Crystal & Symmetry & Method & Result \\
\hline
monoclinic Ni$_2$GeF$_8$ & C2/m & r²SCAN+U & Bader volume averaged over Ni sites 9.0 Å^3; Bader volume averaged over Ge sites 5.4 Å^3; Bader volume averaged over F sites 12.4 Å^3 \\
Sc3(SeO3)4F & P63 & DFT-r2SCAN & Bader volume averaged over Sc sites 8.5 Å^3; Bader volume averaged over Se sites 16.5 Å^3; Bader volume averaged over O sites 13.9 Å^3; Bader volume averaged over F sites 11.9 Å^3 \\